Simulation summary

wurtzite AlN [P63mc]
functional: PBE+D3(BJ)
unit cell volume (4 atoms): 41.99 Å³

Hf2NbTe2 [I4/mmm]
functional: r²SCAN+rVV10
unit cell volume (Z = 2): 240.1 Å³
volume per atom: 24.01 Å³

Na2ScInCl6 [R3]
functional: MACE-MPA-0 (machine-learned potential)
unit cell volume (hexagonal axes): 1709 Å³
number of atoms in the cell: 60
volume per atom: 28.49 Å³

CaMg4Ge3 [P4/mmm]
functional: r2SCAN
unit cell volume: 174.5 Å³
number of atoms in the cell: 8
volume per atom: 21.81 Å³

AlCo2Cu4 [P1]
functional: PBEsol
unit cell volume: 79.39 Å³
number of formula units Z: 1
volume per atom: 11.34 Å³

Ni2AlGa [P4/mmm]
functional: r2SCAN
unit cell volume (4 atoms): 47.27 Å³
volume per atom: 11.82 Å³

HfGeO4 [Cmmm]
functional: PBEsol
unit cell volume (12 atoms): 130.8 Å³

MgZn4Se5 [P3m1]
functional: HSE06
unit cell volume: 476.4 Å³
number of formula units Z: 2
volume per atom: 23.82 Å³

Lu2Y [P6/mmm]
functional: r2SCAN
unit cell volume (3 atoms): 91.89 Å³

LaOBr [P4/nmm]
functional: r²SCAN+rVV10
unit cell volume: 127.3 Å³
number of formula units Z: 2

B20 PdAl
functional: PBEsol
unit cell volume: 114.1 Å³
number of formula units Z: 4

In5GaAl6O18 [P-31m]
functional: HSE06
unit cell volume (30 atoms): 317.1 Å³
volume per atom: 10.57 Å³

Mg2Hf2Pt4SbAs3 [C2]
functional: PET-OMAD-S (machine-learned potential)
unit cell volume: 468.5 Å³
number of formula units Z: 2

Na6S2Se [I4/mmm]
functional: HISS
unit cell volume (18 atoms): 432.3 Å³

Hg2GePbBi4 [I-4]
functional: HSE06
unit cell volume: 597.4 Å³
number of formula units Z: 2

TiNF [F-43m]
functional: r2SCAN
unit cell volume (Z = 4): 117.5 Å³

CoIn2 [I4/mcm]
functional: PBEsol
unit cell volume: 219.1 Å³
number of atoms in the cell: 12

SrMnP [P4/nmm]
functional: r²SCAN+rVV10
unit cell volume: 145.9 Å³
number of formula units Z: 2

dolomite CaMg(CO3)2 [R-3]
functional: r²SCAN+rVV10
unit cell volume (hexagonal axes): 314.1 Å³
number of atoms in the cell: 30

AlGaPN [Pm]
functional: PBEsol
unit cell volume: 119.4 Å³
number of atoms in the cell: 8
volume per atom: 14.92 Å³

Ga2PSb [C2/m]
functional: PBEsol
unit cell volume: 157.7 Å³
number of formula units Z: 2
volume per atom: 19.71 Å³

Pt2Cu [Pnma]
functional: PBEsol
unit cell volume: 167.7 Å³
number of formula units Z: 4

Bi2MoO6 [Pca21]
functional: r²SCANh
unit cell volume: 500.0 Å³
number of formula units Z: 4

SrAgSeH [P4/nmm]
functional: PET-MAD-S 1.6 (machine-learned potential)
unit cell volume: 159.7 Å³
number of atoms in the cell: 8